Computed values

Compound & Space group & Case & experiment & Method & Remark & Result \\
\hline
AlNi2Mg & P6_3/mmc, hexagonal & - & - & DFT-PBEsol & - & transverse acoustic velocity v_T in polycrystalline form 3.238 km/s; Debye temperature from elastic constants 449.4 K \\
Cu3LaSi & Cmcm, orthorhombic & - & - & DFT-r2SCAN & - & unscreened free-carrier plasma energy ħω_p 3.67 eV; minimum unscreened plasma energy over polarizations 3.43 eV; lowest volume plasmon energy E_p 13.57 eV; plasmonic figure of merit −ε′/ε″ at 633 nm 0.77; solar absorptance of an opaque sample 39 %; T_vis of a 10 nm film 41 % \\
R-3c IrF3 (10-14) grown on Fm-3m Rb2Te (110) & - & - & - & r2SCAN+rVV10 with HSE06 band edges & - & valence band offset (IrF3 relative to Rb2Te) -1.02 eV; conduction band offset (IrF3 relative to Rb2Te) -0.31 eV \\
AuLaGe & P6_3mc, hexagonal & - & - & DFT-r2SCAN & - & energy below which phonons contribute half of the electrical resistivity at 77 K 11 meV \\
Co3B7O13Cl & R3c, rhombohedral & - & - & r2SCAN+U and HSE06 & - & maximum TSM electromechanical coupling k² 1.1 %; maximum clamped-film piezoelectric constant e_31,f 0.37 C/m²; maximum harvesting FOM (e_31,f)²/(ε_0ε_r) 1.9 GPa \\
Ca2BiO6As & Cmc2_1, orthorhombic & - & - & DFT-r2SCAN & - & shear modulus G 32 GPa; E-modulus 84 GPa \\
NpFr4O5 & I4, tetragonal & - & - & r2SCAN+U & - & 6d orbital population per Np atom (occupied states) 1.8; normalized first moment of the occupied Np 6d projected density of states about the VBM -2.63 eV; 5f orbital population per Np atom (occupied states) 3.6; normalized first moment of the occupied Np 5f projected density of states about the VBM -1.21 eV; 2p orbital population per O atom (occupied states) 4.8; normalized first moment of the occupied O 2p projected density of states about the VBM -1.67 eV \\
chalcopyrite CuGaSe2 & I-42d & Cu on Ga's site & - & DFT-HSE06 & further charges may be stable & (−/2−) level relative to the valence band maximum 0.80 eV; (−/2−) level's depth below the conduction band minimum 0.62 eV \\
Sn2ZrBa3O9 & P-3m1, trigonal & holes in the valence band & - & r2SCAN with spin–orbit coupling & - & Seebeck coefficient (1e+18 cm⁻³ doping, 600 K) 803 uV/K; Seebeck coefficient (1e+19 cm⁻³ doping, 600 K) 605 uV/K; Seebeck coefficient (1e+20 cm⁻³ doping, 600 K) 406 uV/K; Seebeck coefficient (1e+21 cm⁻³ doping, 600 K) 209 uV/K \\
I4/mmm SrGa4 (112)/I4/mmm Sr2ZnN2 (001) contact & - & - & - & r2SCAN+rVV10 with HSE06 band edges & this method failed a lab check: a barrier's change between two metals on one substrate & n-type Schottky barrier height 0.62 eV; p-type Schottky barrier height 1.00 eV \\
WRu2Ba4O12 & R3m, rhombohedral & - & - & DFT-HSE06 & - & calculated electronic band gap 1.8 eV \\
TiHfO4 & Cmmm, orthorhombic & - & TiHfO4 (orthorhombic, Pbcn): optical gap 3.42 eV (film, annealed, indirect allowed transition, XPS Hf:Ti 0.38:0.62, optical absorption) & DFT-HSE06 & - & calculated electronic band gap 3.7 eV \\
MnSeS & R3m, rhombohedral & - & - & r2SCAN+rVV10 & - & energy above the ground-state hull 8 meV per atom; cohesive energy 3.81 eV/atom; mass per unit volume 4.61 g/cm^3 \\
NiPd3Si4 & P21/m & - & - & DFT-r2SCAN & - & nickel electric field gradient (V_zz) -1.58 ×10²¹ V/m²; asymmetry parameter η of the Ni EFG tensor 0.04; magnitude of the Ni quadrupole coupling constant 6.20 MHz; max. NQR freq. (Ni) 3.10 MHz \\
amorphous In89Si11 oxide & - & - & - & r2SCAN+rVV10 & a learned potential made the glass & mass density ρ_m 6.400 g/cm^3; E-modulus 100.589 GPa; mean cation coordination number 5.455; bond length (mean) 2.118 Å; formation energy E_f -1.919 eV/atom \\
Ca5Ge3(112) surface & I4/mcm, tetragonal & outermost layer half a layer of Ca, subsurface Ca & - & DFT-r2SCAN & - & outward relaxation of surface Ca atoms relative to the slab center -0.30 Å \\
NaGeNbO5 & P2_1/c, monoclinic & - & - & r2SCAN+rVV10 & - & bulk modulus 84 GPa \\
TiZnF6 & Fm-3m, cubic & (001) biaxial strain, ε = -1.5% & - & HSE06+BSE & - & exciton binding energy (lowest direct state) 2.468 eV; lowest bright exciton energy 4.630 eV; n_BSE(589 nm) 1.607 \\
NbV3Mo & C2/m & - & - & DFT-r2SCAN & - & elastic modulus c46 -21.0 GPa \\
ZnHg2Se3(110) surface & Cc, monoclinic & outermost layer Se, subsurface Hg and, on the other side, outermost layer Hg, subsurface Se and Hg & - & r2SCAN+rVV10 & - & mean surface excess energy per unit area 0.47 J m⁻²; directionally averaged mean tensile surface stress f 0.0 N/m \\
Sc4NiPt5 & C2/m & - & - & DFT-r2SCAN & - & nickel electric field gradient (V_zz) -1.85 ×10²¹ V/m²; asymmetry parameter η of the Ni EFG tensor 0.39; magnitude of the Ni quadrupole coupling constant 7.26 MHz; max. NQR freq. (Ni) 3.72 MHz \\
TiPbLi4O6 & C2, monoclinic & - & - & DFT-r2SCAN & - & electron DOS mass m_de 1.7 mₑ; conduction-band effective DOS at 300 K 5.5e+19 cm^-3; energy separation to the next conduction band 1.21 eV; hole eff. mass 2.1 mₑ; hole DOS effective mass 4.1 mₑ; effective density of states at the valence band edge at 300 K 2.1e+20 cm^-3 \\
Zn2CuNi12V(111) surface & I4/mmm, tetragonal & - & - & RPBE & - & RPBE ΔE_ads(*N) -0.68 eV \\
BiY2TeO8 & Cmmm, orthorhombic & - & - & DFT-r2SCAN & - & closest Te–O contact distance 1.92 Å; closest Bi–O contact distance 2.13 Å; closest Y–O contact distance 2.21 Å \\
AmBrF & P4/nmm, tetragonal & - & - & DFT-HSE06 & - & calculated E_g^dir 2.51 eV \\
CaB2O4 & P1 & neutral O vacancy (site 2 of 4), 28-atom cell & - & DFT-HSE06 & - & mean outward displacement of first-shell atoms from the defect site -0.133 Å; largest host-atom relaxation distance 0.200 Å \\
V2Ca2O7 & C2/m, monoclinic & vanadium on the Ca site, under the most favorable growth conditions for the defect & - & r2SCAN with HSE06 band edges & - & ΔH_f (E_F = E_VBM + E_g/2) 0.01 eV \\
trigonal Mn3B7O13F boracite & - & - & - & r2SCAN+U & - & manganese electric field gradient (V_zz) 6.42 ×10²¹ V/m²; asymmetry parameter η of the Mn EFG tensor 0.43; magnitude of the Mn quadrupole coupling constant 51.2 MHz; max. NQR freq. (Mn) 14.9 MHz; fluorine electric field gradient (V_zz) -4.60 ×10²¹ V/m²; asymmetry parameter η of the F EFG tensor 0.01 \\
BaAu2GeSe3S & P1 & - & - & r2SCAN+rVV10 & - & barium electric field gradient (V_zz) -6.55 ×10²¹ V/m²; asymmetry parameter η of the Ba EFG tensor 0.72; magnitude of the Ba quadrupole coupling constant 37.4 MHz; max. NQR freq. (Ba) 20.3 MHz; germanium electric field gradient (V_zz) -0.95 ×10²¹ V/m² \\
RuSrO3 & I4/mcm, tetragonal & single silver impurity atom & - & DFT-r2SCAN & it replaces Sr & solution energy at the solubility limit 0.91 eV; volume change -4.2 Å³ per solute atom \\
BiBO3 & Pna2_1, orthorhombic & - & - & DFT-r2SCAN & - & energy above the ground-state hull 45 meV per atom; cohesive energy 5.34 eV/atom; mass per unit volume 7.00 g/cm^3; ΔH_f (incl. SOC) -1.839 eV/atom \\
R3m InSe (0001)/F-43m BN (110) & - & - & - & r2SCAN+rVV10 & - & work of separation 0.34 J m⁻²; minimum distance across the interface d_min 3.17 Å; interface dipole -0.18 eV \\